DFT (r2SCAN) predicts that a Ne interstitial defect (Ne_i) in Pd6Ag3Te (palladium silver telluride) (space group P2_1/m, monoclinic) (remark: with the framework broken) has a Ne binding energy (one added atom) of -3.31 eV.